Calculated properties

Calculations on the PbZrO3(011) [Pbam]/BaTe2(101) [I4/mcm] interface with r2SCAN+rVV10 yield a work per unit area to separate the interface into two free surfaces of 0.922 J/m^2, a minimum distance across the interface d_min of 2.43 Å and an interface dipole barrier of 0.708 eV.

Calculations on the Ag(100) [Fm-3m]/MgS(100) [Fm-3m] interface with r2SCAN+rVV10 (remark: this method failed a lab check: work of separation) yield a work per unit area to separate the interface into two free surfaces of 0.679 J/m^2.

Calculations on the Ar(110) [Fm-3m]/SrF2(110) [Fm-3m] interface, lattice match 3 with r2SCAN+rVV10 yield a work per unit area to separate the interface into two free surfaces of 0.0744 J/m^2, a minimum distance across the interface d_min of 3.47 Å and an interface dipole barrier of -0.0919 eV.

With r2SCAN+rVV10, we obtain for the ZrAl3(001) [I4/mmm]/AlGaAs2(001) [P-4m2] [zincblende (100)] interface (remark: this method failed a lab check: work of separation) a work per unit area to separate the interface into two free surfaces of 1.92 J/m^2.

Calculations on the Ta(100) [Im-3m]/LuTaO4(11-1) [P2/c] interface with r2SCAN+rVV10 (remark: this method failed a lab check: work of separation) yield a work per unit area to separate the interface into two free surfaces of 2.10 J/m^2.

With r2SCAN+rVV10, we obtain for the Ca4Bi2O(001) [I4/mmm]/ZnP2(001) [P4_32_12] interface a work per unit area to separate the interface into two free surfaces of 0.57 J/m^2, a minimum distance across the interface d_min of 2.85 Å and an interface dipole barrier of -0.31 eV.

With r2SCAN+rVV10, we obtain for the YSi2(001) [I4_1/amd]/ZrN(100) [Fm-3m] interface a work per unit area to separate the interface into two free surfaces of 1.67 J/m^2, a minimum distance across the interface d_min of 1.93 Å and a Φ(film) − Φ(substrate) of 2.51 eV.

Calculations on Pnma YAlO3(001) on P2/c GdTaO4(001) with r2SCAN+rVV10 yield a work per unit area to separate the interface into two free surfaces of 2.31 J/m^2, a minimum distance across the interface d_min of 1.83 Å and an interface dipole barrier of -1.09 eV.

With r2SCAN+rVV10, we obtain for the LiCl(100) [Fm-3m]/CsS(011) [Immm] interface a work per unit area to separate the interface into two free surfaces of 0.175 J/m^2, a minimum distance across the interface d_min of 3.57 Å and an interface dipole barrier of 0.554 eV.

With r2SCAN+rVV10, we obtain for the CaHCl(001) [P4/nmm]/Bi2Ti4O11(100) [C2/c] interface a work per unit area to separate the interface into two free surfaces of 0.115 J/m^2, a minimum distance across the interface d_min of 2.83 Å and an interface dipole barrier of 0.728 eV.

Calculations on the Rh(100) [Fm-3m]/HfSe2(0001) [P-3m1] interface with r2SCAN+rVV10 (remark: this method failed a lab check: work of separation) yield a work per unit area to separate the interface into two free surfaces of 1.45 J/m^2.

With r2SCAN+rVV10, we obtain for the La2O2S(0001) [P-3m1]/AlAs(111)B [F-43m] interface, lattice match 2 a work per unit area to separate the interface into two free surfaces of 1.29 J/m^2, a minimum distance across the interface d_min of 1.72 Å and an interface dipole barrier of -0.931 eV.